Simulation summary

According to GGA-PBEsol, Mn2Au4Ni3 in C2/m (remark: another spin order may be lower) has a magnetic moment of 8.66 μB/formula unit. According to r²SCAN, U5C2PS2 in R3m (remark: the magnetic order is undecided) has a magnetic moment of 2.59 μB/formula unit. At the r²SCAN level, CaPbV2O8 in I-4m2 shows a magnetic moment of 0.00 μB/formula unit. At the r²SCAN level, CaPd5Ge2 in Immm shows a magnetic moment of 0.00 μB/formula unit. According to r2SCAN0, Li2BeF4 in R-3 has a magnetic moment of 0.00 μB/formula unit. At the r²SCAN level, MnFeScTe3 in P-6c2 shows a magnetic moment of 0.00 μB/formula unit. According to r2SCAN+rVV10, Y4CN2 in P4122 has a magnetic moment of 0.22 μB/formula unit. According to r2SCAN+rVV10, CsY3Zr5N9 in P3m1 has a magnetic moment of 0.00 μB/formula unit. At the PBE+U level, Ag2CoF5 in C2/c shows a magnetic moment of 0.00 μB/formula unit. According to GGA-PBE, Fe4CoNi3Al8 in Pm-3m has a magnetic moment of 0.07 μB/formula unit. According to HSEsol, Ag15Cd8InSi8Se24S8 in P1 has a magnetic moment of 0.00 μB/formula unit. According to r²SCAN, Ba3VRu2O9 in P63/mmc has a magnetic moment of 0.01 μB/formula unit.